crystal, space group, case, functional, result
Ta4Nb7, P-1, at p = 12 GPa, r²SCAN, maximum first-shell Ta–neighbour separation r_max 2.829 Å; volumetric change -5.661 %
ordered Ta0.5Nb0.5P, Pmm2, +1.5% (010) biaxial strain, r²SCAN, maximum first-shell Ta–neighbour separation r_max 2.552 Å; lattice strain Δd/d_0 of the (010) planes -1.157 %